{"formula": "PtTi4S8", "sg": "C2/m, monoclinic", "xc": "r²SCAN", "unscreened plasma energy of free electrons [eV]": 1.95, "least unscreened plasma energy over polarisations [eV]": 1.59, "lowest plasmon [eV]": 7.77, "sunlight absorbed by an opaque piece [%]": 57, "daylight through a 10 nm film [%]": 44, "width of hyperbolic range [eV]": 0.00}
{"formula": "Ca2Au3ZnAl4", "sg": "P-4m2, tetragonal", "xc": "r²SCAN", "unscreened plasma energy of free electrons [eV]": 5.66, "least unscreened plasma energy over polarisations [eV]": 4.53, "lowest plasmon [eV]": 11.94, "plasmonic quality −ε1/ε2 at 633 nm": 0.87, "sunlight absorbed by an opaque piece [%]": 30, "daylight through a 10 nm film [%]": 33}